First-principles data

Sr3Al2MoO9 (P-3m1) by r²SCAN -> hole Frohlich coupling 3.00, hole polaron binding 240 meV, mean longitudinal polar phonon 77 meV
Ba5SrO6 (C2/m, #12) by r²SCAN -> hole Frohlich coupling 5.07, hole polaron binding 276 meV, mean longitudinal polar phonon 50 meV
Cs5Nb2S4Cl9 (Immm, #71) by r2SCAN+rVV10 and r2SCAN -> hole Frohlich coupling 10.2, mean longitudinal polar phonon 17 meV
Na2U2SiO8F2 (I4_1/amd, #141) by r²SCAN -> hole Frohlich coupling 5.66, mean longitudinal polar phonon 53 meV